Compound & Space group & Method & Cell volume V [Å³] & Number of atoms in the cell & Volume per atom [Å³] \\
\hline
K$_2$VO(SO$_4$)$_2$ & Cc, #9 & r²SCAN+U+rVV10 & 776.7 & 56 & 13.87 \\